Computed values

Within r²SCAN+rVV10, In₂GaBi intermetallic (P4/mmm) is found to have a ρλ along the worst axis of 9.98 ×10⁻¹⁶ Ω m².
Sc₂WIr₅B₂ (scandium tungsten iridium boride) (P4/mbm) was studied in DFT (r2SCAN), where its ρλ along the worst axis equals 41.7 ×10⁻¹⁶ Ω m².
Within DFT (r2SCAN), Ag13Ga2 (P-1) is found to have a ρλ along the worst axis of 13.4 ×10⁻¹⁶ Ω m².
Zr₂Co₃Si₄ (zirconium cobalt silicide) (Cmce) was studied in DFT (r2SCAN), where its ρλ along the worst axis equals 30.7 ×10⁻¹⁶ Ω m².
Within DFT (r2SCAN), NiSbS (Pmn2₁) is found to have a ρλ along the worst axis of 24.7 ×10⁻¹⁶ Ω m² and a current spin polarisation P of 18 %.
Within r²SCAN+rVV10, Tl₃Sc₂InTe₆ (thallium scandium indium telluride) (C2/m) is found to have a ρλ along the worst axis of 146 ×10⁻¹⁶ Ω m².
Within DFT (r2SCAN), NbPt₅Cu intermetallic (P4/mmm) is found to have a ρλ along the worst axis of 14.3 ×10⁻¹⁶ Ω m².
Within DFT (r2SCAN), La₃YAl₈ intermetallic (R3m) is found to have a ρλ along the worst axis of 21.2 ×10⁻¹⁶ Ω m².